Computed values

At the r²SCAN level, Mg3 Pd4 Sr2 [Cmce, No. 64] shows a ΔE_hull of 63 meV per atom, an E_coh of 3.37 eV atom⁻¹, an electronic density of states at the Fermi level N(E_F) of 0.33 per eV per atom, a Sommerfeld constant without mass enhancement of 7.02 mJ/(mol K²) and a density of 5.90 g cm⁻³. According to r²SCAN, C4 S8 Ta8 V1 [R-3m, No. 166] has a ΔE_hull of 9 meV per atom, an E_coh of 6.92 eV atom⁻¹, an electronic density of states at the Fermi level N(E_F) of 0.20 per eV per atom, a Sommerfeld constant without mass enhancement of 9.9 mJ/(mol K²), a density of 9.13 g cm⁻³ and a formation energy per atom including spin-orbit coupling of -1.083 eV atom⁻¹.